Calculated properties

DFT-r2SCAN run on intermetallic Ta₂V₃Cu [#194] finished: E_above_hull = 58 meV atom⁻¹, cohesive energy E_c = 5.68 eV per atom, density of states at the Fermi level = 0.81 per eV per atom, bare Sommerfeld coefficient = 11.46 mJ/(mol K²), density ρ = 11 g/cm3, ΔH_f (incl. SOC) = -0.047 eV per atom
r2SCAN+U run on CuFeAtO₆ [#102] finished: E_above_hull = 114 meV atom⁻¹, density of states at the Fermi level = 0.18 per eV per atom, bare Sommerfeld coefficient = 3.78 mJ/(mol K²), density ρ = 6.88 g/cm3, ΔH_f (incl. SOC) = -0.638 eV per atom
r2SCAN+rVV10 run on RbZrP₂Se₇ [#5] finished: E_above_hull = 74 meV atom⁻¹, cohesive energy E_c = 3.67 eV per atom, density of states at the Fermi level = 0.09 per eV per atom, bare Sommerfeld coefficient = 2.4 mJ/(mol K²), density ρ = 4.16 g/cm3
DFT-r2SCAN run on intermetallic MgAg₈Ga₄ [#12] finished: E_above_hull = 38 meV atom⁻¹, cohesive energy E_c = 2.78 eV per atom, density of states at the Fermi level = 0.27 per eV per atom, bare Sommerfeld coefficient = 8.3 mJ/(mol K²), density ρ = 8.76 g/cm3
DFT-r2SCAN run on Ta2AuC [P63/mmc] finished: E_above_hull = 33 meV atom⁻¹, cohesive energy E_c = 7.23 eV per atom, density of states at the Fermi level = 0.48 per eV per atom, bare Sommerfeld coefficient = 4.48 mJ/(mol K²), density ρ = 16.1 g/cm3, ΔH_f (incl. SOC) = -0.508 eV per atom
DFT-r2SCAN run on intermetallic La₅Ir₂Au₂ [#64] finished: E_above_hull = 39 meV atom⁻¹, cohesive energy E_c = 5.33 eV per atom, density of states at the Fermi level = 0.97 per eV per atom, bare Sommerfeld coefficient = 20.61 mJ/(mol K²), density ρ = 9.95 g/cm3, ΔH_f (incl. SOC) = -0.797 eV per atom
DFT-r2SCAN run on intermetallic Hf₂MoAg [#123] finished: E_above_hull = 33 meV atom⁻¹, cohesive energy E_c = 5.40 eV per atom, density of states at the Fermi level = 0.73 per eV per atom, bare Sommerfeld coefficient = 6.88 mJ/(mol K²), density ρ = 12.28 g/cm3, ΔH_f (incl. SOC) = -0.099 eV per atom
DFT-r2SCAN run on ScHf3 [P63/mmc] finished: E_above_hull = 11 meV atom⁻¹, cohesive energy E_c = 5.77 eV per atom, density of states at the Fermi level = 0.62 per eV per atom, bare Sommerfeld coefficient = 5.88 mJ/(mol K²), density ρ = 10.65 g/cm3, ΔH_f (incl. SOC) = 0.004 eV per atom